{"formula": "monoclinic Zn3Ga7", "sg": "No. 12", "xc": "r2SCAN", "volume of the unit cell (Z = 2) [Å³]": 345.0}
{"formula": "monoclinic Ni8Au3", "sg": "No. 12", "xc": "EAM (force field)", "volume of the unit cell [Å³]": 277.0, "number of atoms in the cell": 22}
{"formula": "HfZrCrN3", "sg": "P3m1", "xc": "PET-OMat-S (machine-learned potential)", "volume of the unit cell (6 atoms) [Å³]": 64.81}
{"formula": "orthorhombic Ag2O3", "sg": "No. 43", "xc": "PET-OMAD-S (machine-learned potential)", "volume of the unit cell (40 atoms) [Å³]": 492.0, "volume per atom [Å³]": 12.30}
{"formula": "orthorhombic LaCu2Au", "sg": "No. 63", "xc": "BEEF-vdW", "volume of the unit cell [Å³]": 337.0, "number of formula units Z": 4}
{"formula": "tetragonal KLaSnO4", "sg": "No. 113", "xc": "r2SCAN", "volume of the unit cell [Å³]": 434.0, "number of atoms in the cell": 28}
{"formula": "orthorhombic Ag8SiSe6", "sg": "No. 31", "xc": "r2SCAN", "volume of the unit cell [Å³]": 663.0, "number of formula units Z": 2}
{"formula": "rhombohedral GaAlO3", "sg": "No. 155", "xc": "PBE", "volume of the unit cell (hexagonal axes) [Å³]": 282.6, "number of formula units Z": 6}
{"formula": "tetragonal Co2NCl", "sg": "No. 115", "xc": "PET-MAD-S 1.6 (machine-learned potential)", "volume of the unit cell (4 atoms) [Å³]": 49.64, "volume per atom [Å³]": 12.41}
{"formula": "orthorhombic CoNiAs2", "sg": "No. 58", "xc": "SevenNet-0 (machine-learned potential)", "volume of the unit cell (Z = 2) [Å³]": 111.9, "volume per atom [Å³]": 13.98}
{"formula": "tetragonal Lu4Au3Li", "sg": "No. 123", "xc": "HSE06", "volume of the unit cell (Z = 1) [Å³]": 179.8}
{"formula": "monoclinic Hf4Zr2C3O2", "sg": "No. 5", "xc": "HSE12s", "volume of the unit cell [Å³]": 292.2, "number of atoms in the cell": 22, "volume per atom [Å³]": 13.28}
{"formula": "hexagonal NbSiC2", "sg": "No. 186", "xc": "BEEF-vdW", "volume of the unit cell [Å³]": 99.13, "number of formula units Z": 2}
{"formula": "LiGdS2", "sg": "R-3m", "xc": "PBEsol", "volume of the unit cell (hexagonal axes) [Å³]": 240.2, "number of atoms in the cell": 12}
{"formula": "monoclinic InTaSe4", "sg": "No. 13", "xc": "PBEsol", "volume of the unit cell [Å³]": 289.0, "number of atoms in the cell": 12}
{"formula": "PbBi2S4", "sg": "Pnma", "xc": "MS2", "volume of the unit cell [Å³]": 698.3, "number of atoms in the cell": 28}